DFT results

tetragonal SrBr2 (strontium bromide) in P42/mnm, tetragonal, type: fluorite | the RPA on a second structure type (on r2SCAN's orbitals) | RPA energy of the fluorite polymorph relative to this structure: -35 meV per atom | magnitude of the energy difference from the fluorite phase (RPA): 35 meV per atom